CoMn intermetallic (P4/mmm) was studied in DFT (LDA), where its unit cell volume (Z = 1) equals 19.67 Å³. CuUO₄ (copper uranium oxide) (P2₁/c) was studied in r2SCAN+U, where its unit cell volume (12 atoms) equals 157.6 Å³ and its volume per atom equals 13.13 Å³. La2Cu2O5 (Pbam) was studied in DFT (r2SCAN), where its unit cell volume (18 atoms) equals 223.2 Å³ and its volume per atom equals 12.40 Å³. Within PET-OMat-S (machine-learned potential), Al₄TeSe₂S (Cm) is found to have a unit cell volume of 402.3 Å³ and a number of formula units Z of 2. Within r2SCAN+D3, PbFe12O19 (P63/mmc) (remark: D3 may have made this false) is found to have a unit cell volume of 679.7 Å³, a number of formula units Z of 2 and a volume per atom of 10.62 Å³. Within DFT (r2SCAN), AcVO₃ (actinium vanadium oxide) (Pm-3m) is found to have a unit cell volume of 62.15 Å³ and a number of atoms in the cell of 5. Within r2SCAN+U, CuMn(HF₂)₂F₂ (P2₁/c) is found to have a unit cell volume of 235.6 Å³, a number of atoms in the cell of 20 and a volume per atom of 11.78 Å³. CuI (copper iodide) (C2/m) was studied in r2SCAN+rVV10, where its unit cell volume (Z = 8) equals 440.3 Å³ and its volume per atom equals 27.52 Å³. GeSi₃C₆ (Cm) was studied in DFT (LDA), where its unit cell volume (20 atoms) equals 191.8 Å³. Within hybrid DFT (HSE06), Rb₅AgAs₂ (rubidium silver arsenide) (R-3m) is found to have a unit cell volume (hexagonal axes, 24 atoms) of 888.2 Å³. Rb₂CuRhCl₆ (rubidium copper rhodium chloride) (P-3m1) was studied in r2SCAN+rVV10, where its unit cell volume (Z = 1) equals 241.1 Å³ and its volume per atom equals 24.11 Å³. Ag₁₆Hg₈Ge₇IrO₃₂ (P1) was studied in DFT (r2SCAN), where its unit cell volume (64 atoms) equals 960.6 Å³. Within DFT-PBEsol, Y₈Fe₂InGa₅ intermetallic (I4/mmm) is found to have a unit cell volume of 692.2 Å³, a number of atoms in the cell of 32 and a volume per atom of 21.63 Å³. Within DFT-PBEsol, KSbS2 (C2/c) is found to have a unit cell volume of 458.3 Å³, a number of atoms in the cell of 16 and a volume per atom of 28.65 Å³. Pd2Ni6GeSi3 (Pm) was studied in DFT-PBEsol, where its unit cell volume equals 141.1 Å³ and its number of atoms in the cell equals 12. Within hybrid DFT (HSE06), Rb₂Al₂Se₃S (P1) is found to have a unit cell volume (8 atoms) of 256.0 Å³.